{"compound": "ordered Hf0.5Zr0.5NbGe", "space_group": "I4mm", "method": "r2SCAN", "shear modulus μ [GPa]": 68.3, "modulus of elasticity [GPa]": 179, "Poisson's ratio": 0.31, "theoretical density [g/cm3]": 9.02, "K [GPa]": 154, "universal elastic anisotropy (A_U)": 3.4}
{"compound": "Cu12 Ga3 Si1", "space_group": "P4/mmm", "method": "r2SCAN", "shear modulus μ [GPa]": 53.1, "modulus of elasticity [GPa]": 143, "Poisson's ratio": 0.34, "theoretical density [g/cm3]": 8.64, "K [GPa]": 153, "universal elastic anisotropy (A_U)": 1.7}
{"compound": "Ca3Y3ScS8", "space_group": "R-3m", "method": "r2SCAN", "shear modulus μ [GPa]": 45.7, "modulus of elasticity [GPa]": 112, "Poisson's ratio": 0.23, "theoretical density [g/cm3]": 3.32, "K [GPa]": 69.0, "universal elastic anisotropy (A_U)": 0.55}
{"compound": "Ca1 La1 O4", "space_group": "Cm", "method": "r2SCAN", "shear modulus μ [GPa]": 27.3, "modulus of elasticity [GPa]": 72.2, "Poisson's ratio": 0.32, "theoretical density [g/cm3]": 4.37, "K [GPa]": 60.6, "universal elastic anisotropy (A_U)": 0.95}